First-principles data

1. In6Al2PtO8 (Fm-3m): HISS+SOC unit-cell volume 964.0 Å³, number of atoms in the cell 68
2. RbCuC2 (P4/mmm): GGA-PBEsol unit-cell volume (Z = 1) 97.56 Å³, volume per atom 24.39 Å³
3. ZrGa2 (Imma): r²SCAN unit cell volume 209.0 Å³, number of formula units Z 4
4. Al2PAs (P3m1): revPBE+D3(BJ) unit-cell volume 83.86 Å³, number of formula units Z 1, volume per atom 20.97 Å³
5. TiF4 (I4/mmm): r2SCAN+rVV10 volume of the conventional unit cell (10 atoms) 117.5 Å³
6. B2 RuGa (Pm-3m): GGA-PBEsol conventional cell volume (Z = 1) 26.75 Å³
7. NbW3CoNi3Ge4 (Pm): GGA-PBEsol unit-cell volume 160.5 Å³, number of formula units Z 1
8. Ti3Ta2B6 (Cmmm): r²SCAN unit cell volume (Z = 2) 225.3 Å³
9. FeCoP4 (P2/m): r²SCAN unit cell volume (6 atoms) 76.92 Å³
10. MgNiSb (Pnma): r²SCAN conventional cell volume 217.9 Å³, number of atoms in the cell 12
11. MgAu2SnTe4 (I-4): SevenNet-l3i5 (machine-learned potential) volume of the conventional unit cell 540.2 Å³, number of atoms in the cell 16
12. cubic hafnium oxide: GGA-PBEsol volume of the conventional unit cell 126.5 Å³, number of formula units Z 4